Simulation summary

With rev-vdW-DF2, we obtain for Ge2SnSSe5 in Cm a unit cell volume (Z = 2) of 426.3 Å³.

Calculations on γ-GeMg2O4 with r2SCAN yield a unit cell volume (56 atoms) of 560.6 Å³.